DFT results

Ca3Au4Zn2 in C2/m by r²SCAN → CIELAB lightness L* 81, redness (a*) 2, CIELAB yellow-blue coordinate b* -1, chroma C* 3
Zr2CrIn in P4/mmm by r²SCAN → CIELAB lightness L* 79, redness (a*) 0.00, CIELAB yellow-blue coordinate b* 0.00, chroma C* 0.00
Sr3W2N6 in I4/mmm by r²SCAN → CIELAB lightness L* 61, redness (a*) 0.00, CIELAB yellow-blue coordinate b* -4, chroma C* 4
VPdAu in I4mm by r²SCAN → CIELAB lightness L* 78, redness (a*) 2, CIELAB yellow-blue coordinate b* -6, chroma C* 6
Ba3Zn4Si4 in Immm by r²SCAN → CIELAB lightness L* 75, redness (a*) -1, CIELAB yellow-blue coordinate b* 0.00, chroma C* 1
Sc5Sn3S in P63/mcm by r²SCAN → CIELAB lightness L* 76, redness (a*) -1, CIELAB yellow-blue coordinate b* 6, chroma C* 6
Ca2Ru3RhSi4 in P-4m2 by r²SCAN → CIELAB lightness L* 74, redness (a*) -2, CIELAB yellow-blue coordinate b* 4, chroma C* 5
PdZnAl3 in Cmce by r²SCAN → CIELAB lightness L* 88, redness (a*) 1, CIELAB yellow-blue coordinate b* -1, chroma C* 1